Calculated properties

Task: estimate the HSE06 hybrid DFT result for an Ag interstitial defect in amorphous In–Ga–Zn–O (14.3 at.% In, 14.3 at.% Ga, 14.3 at.% Zn and 57.1 at.% O) (site average) (remark: this method missed its lab check; a learned potential made the glass; often inside a band).
Answer: ε_vert(+2→+3) − E_VBM -0.61 eV, vertical charge transition level below the CBM, charge +2 to +3 3.28 eV, ε_vert(+1→+2) − E_VBM -0.39 eV and vertical charge transition level below the CBM, charge +1 to +2 3.07 eV